{"formula": "tetragonal Li2AlGaTe4", "sg": "I-4", "xc": "DFT (PBEsol)", "unit-cell volume (16 atoms) [Å³]": 471.2}
{"formula": "tetragonal LaPtGe2Al", "sg": "I4mm", "xc": "OFR2", "volume of the unit cell [Å³]": 198.4, "number of formula units Z": 2, "volume per atom [Å³]": 19.84}
{"formula": "rhombohedral BaCa2Zn2Cd2", "sg": "R-3m", "xc": "DFT (PBEsol)", "unit cell volume (hexagonal axes) [Å³]": 602.4, "number of atoms in the cell": 21}
{"formula": "hexagonal TmMgIn", "sg": "P-62m", "xc": "DFT (PBE)", "unit cell volume (9 atoms) [Å³]": 224.2, "volume per atom [Å³]": 24.91}
{"formula": "tetragonal V5Mo2", "sg": "I4/mmm", "xc": "hybrid DFT (HSE06)", "unit cell volume (14 atoms) [Å³]": 191.6}
{"formula": "orthorhombic Cs2K5Au3", "sg": "Cmc21", "xc": "r2SCAN+rVV10", "unit cell volume (40 atoms) [Å³]": 1744}
{"formula": "cubic Mn2Pt6B", "sg": "Fm-3m", "xc": "DFT (r2SCAN)", "unit-cell volume (Z = 4) [Å³]": 524.5, "volume per atom [Å³]": 14.57}
{"formula": "rhombohedral Sc2CdO4", "sg": "R3m", "xc": "hybrid DFT (HSE06)", "unit-cell volume (hexagonal axes, Z = 3) [Å³]": 280.9, "volume per atom [Å³]": 13.38}
{"formula": "rhombohedral Li2BiPuO6", "sg": "R-3", "xc": "DFT (r2SCAN)", "unit cell volume (hexagonal axes) [Å³]": 387.3, "number of atoms in the cell": 30}
{"formula": "tetragonal Ge5STe4", "sg": "I4/mmm", "xc": "PET-MAD-S 1.6 (machine-learned potential)", "cell volume V (20 atoms) [Å³]": 508.8}
{"formula": "monoclinic PdGeSb2S6", "sg": "C2/m", "xc": "r2SCAN+rVV10", "unit-cell volume [Å³]": 988.8, "number of atoms in the cell": 40}
{"formula": "tetragonal In5SnIrSi2O8S", "sg": "I4", "xc": "r2SCANh", "conventional cell volume [Å³]": 540.4, "number of atoms in the cell": 36}
{"formula": "hexagonal Mg4Zn3", "sg": "P63/m", "xc": "DFT (r2SCAN)", "conventional cell volume (14 atoms) [Å³]": 253.5}
{"formula": "monoclinic CsNiAs2Te7", "sg": "C2", "xc": "MACE-MPA-0 (machine-learned potential)", "remark": "doubtful: it relaxed to a cell whose proportions differ from the given one's by over 8%", "unit cell volume (Z = 2) [Å³]": 782.3}
{"formula": "tetragonal CeBiTe", "sg": "P4/nmm", "xc": "DFT (r2SCAN)", "conventional cell volume (6 atoms) [Å³]": 191.2}
{"formula": "orthorhombic MnHfO2Br2", "sg": "Cmm2", "xc": "vdW-DF-cx", "conventional cell volume [Å³]": 242.0, "number of atoms in the cell": 12, "volume per atom [Å³]": 20.17}
{"formula": "RhGa", "sg": "P213", "xc": "DFT (PBEsol)", "volume of the unit cell (8 atoms) [Å³]": 110.9}
{"formula": "triclinic PbTe7S8O32", "sg": "P1", "xc": "hybrid DFT (HSE06)", "volume of the unit cell (48 atoms) [Å³]": 742.1}
{"formula": "hexagonal Fe3InSi2", "sg": "P6/mmm", "xc": "DFT (r2SCAN)", "unit cell volume [Å³]": 86.76, "number of atoms in the cell": 6}
{"formula": "monoclinic Pb2HgO2I2", "sg": "C2/m", "xc": "DFT (r2SCAN)", "cell volume V [Å³]": 373.8, "number of formula units Z": 2, "volume per atom [Å³]": 26.70}
{"formula": "hexagonal BaAgSb", "sg": "P63/mmc", "xc": "r2SCAN+rVV10", "unit cell volume (6 atoms) [Å³]": 187.0}
{"formula": "tetragonal HfZr3V4Ge4", "sg": "I4mm", "xc": "rev-vdW-DF2", "unit cell volume [Å³]": 405.2, "number of formula units Z": 2}
{"formula": "orthorhombic tellurium(VI) oxide", "sg": "Ama2", "xc": "rev-vdW-DF2", "conventional cell volume (Z = 4) [Å³]": 246.7}
{"formula": "PtSi2O6", "sg": "C2/m", "xc": "r2SCAN+rVV10", "cell volume V [Å³]": 442.8, "number of formula units Z": 4}